DFT results

* YMnNi₂ [R3̄m, #166]: r²SCAN average Bader charge of Y 1.67 e, average Bader charge of Mn 0.28 e, average Bader charge of Ni -0.98 e
* CaScO(AsO₄) [C2/c, #15], (100) surface plane, O-terminated, with O and CaScOAs beneath, from the bulk band edges: HSE06 VBM depth below vacuum 7.5 eV
* C₁₀H₁₈O₄ [P2₁/c, #14]: r2SCAN+rVV10 shifted to the HSE06 gap refractive index n at 45° from [100] (λ = 589 nm) 1.57, refractive index at 39° from [001] at a wavelength of 589 nm 1.60, refractive index along the b axis at 589 nm 1.61
* low-temperature Ru₂Ge₃: r²SCAN energy offset between the first and second valence bands 0.42 eV
* Mg₃Ni₇As₄ [C2/m, #12]: r²SCAN formation energy per atom -0.4 eV/atom
* MgZn₂Rh₃O₈ [R3̄m, #166]: r²SCAN unsigned quadrupole coupling constant (QCC) of Zn 5.95 MHz, highest NQR transition frequency for Zn 1.78 MHz, electric field gradient Vzz at Rh -3.77 ×10²¹ V/m², asymmetry parameter η of the Rh EFG tensor 1
* Na₂Li(NH₂)₃ [P4₂/m, #84], sodium monovacancy (VNa), 2a site at x = 0, y = 0, z = 0, in equilibrium with the competing phases the host would decompose into: r2SCAN with HSE06 band edges (remark: further charges may be stable) ΔEf(q = 0) with the Fermi energy at the VBM 1.99 eV, ΔEf(q = -1) with the Fermi energy at the VBM 3.32 eV
* ordered CdSe₀.₂S₀.₈ [R3m, #160], interstitial selenium (Seᵢ), defect formation energy minimized over growth conditions: r2SCAN+rVV10 with HSE06 band edges formation energy (EF = Eg/2) 1.74 eV
* K5Li2NdF10 [Pnma]: r²SCAN electron band mass 0.60 m₀
* diiron carbide [Pnnm, #58]: r²SCAN R(450 nm) 49 %, R(550 nm) 50 %, R(633 nm) 52 %, R(650 nm) 53 %
* CaCoP₂O₇ [P1̄, #2], T = 600 K: r2SCAN+U force from third-order IFCs as % of that from second-order IFCs at classical thermal displacements 19, 4ph percentage of the scattering rate of heat-carrying modes 24, Wigner coherence term as a percentage of total κL 51
* BaAg₃Au [I4mm, #107]: r²SCAN ρ × λ (worst axis) 23.2 ×10⁻¹⁶ Ω m²